First-principles data

Compound & Symmetry & Case & Method & Mean lattice thermal conductivity at 300 K by the Boltzmann equation in a learned potential [W/(m K)] & Lattice thermal conductivity in its best direction at 300 K by the Boltzmann equation in a learned potential [W/(m K)] & Lattice thermal conductivity in its worst direction at 300 K by the Boltzmann equation in a learned potential [W/(m K)] & Ratio of the best direction's lattice thermal conductivity to the worst's at 300 K by the Boltzmann equation in a learned potential & Mean lattice thermal conductivity with one isotope of each element at 300 K by the Boltzmann equation in a learned potential [W/(m K)] & Mean width of the phonons, as a share of their frequency, at 300 K by the Boltzmann equation in a learned potential [%] \\
\hline
HfS2 & P-3m1 & temperature: 300 & Boltzmann equation in PET-MAD, on a structure that the potential relaxed and DFT didn't & 11.21 & 16.47 & 0.69 & 23.76 & 11.29 & 2.40 \\
Cs$_2$Li$_3$GaO$_4$ & Ibam, #72 & temperature: 300 & Boltzmann equation in PET-MAD, on a structure that the potential relaxed and DFT didn't & 4.37 & 6.21 & 1.99 & 3.13 & 4.39 & 3.29 \\
CuCo$_4$InSe$_8$ & F$\bar{4}$3m, #216 & temperature: 300 & Boltzmann equation in PET-MAD, on a structure that the potential relaxed and DFT didn't & 6.84 & 6.84 & 6.84 & 1.00 & 6.95 & 0.74 \\